Simulation summary

tin(II) selenide (SnSe) (space group I4/m) by r²SCAN+rVV10 shifted to the HSE06 gap -> refractive index at 589 nm (across c) 4.00, refractive index at 589 nm (along c) 3.35; vs experiment: SnSe (Pnma): refractive index = 3.595 (extrapolated to infinite wavelength), refractive index = 3.8 (at 589 nm)